Compound; Space group; Theory; Remark; Result
Co3Ru; No. 187; PBEsol; other calculations of this phase find no net moment; magnetic moment per formula unit 3.99 μB
Co3P5Si; No. 31; r2SCAN; the magnetic order is undecided; total magnetic moment 0.00 μB per formula unit
Ni3Ru5; No. 229; r²SCAN+rVV10; another spin order may be lower; total spin moment per formula unit 1.96 μB
CaGa; No. 63; r2SCAN; -; total spin moment 0.00 μB/formula unit
P3Pa3Pt2Ru; No. 187; PBEsol; -; magnetic moment 0.00 μB/formula unit
LaMnSi2; No. 63; PBEsol; the magnetic order is undecided; magnetic moment 1.82 μB per formula unit
MoNi3; No. 221; rev-vdW-DF2; another spin order may be lower; total magnetic moment 1.76 μB per formula unit
Br2Cl2CrCs2; No. 64; r²SCAN+U+rVV10; -; total magnetization per formula unit 4.00 μB